{"formula": "Ir2RhBa4O10", "sg": "Cmc21", "xc": "r2SCAN", "electric field gradient Vzz at Rh [×10²¹ V/m²]": 11.2, "EFG asymmetry parameter η at the Rh site": 0.26}